Calculated properties

compound	space group	case	theory	volume change on inserting one Ni atom [Å3]	change in total cell magnetisation on addition of one nickel atom [μ_B]
VS	P6<sub>3</sub>/mmc, #194	interstitial nickel	r2SCAN meta-GGA	-3.4	0.00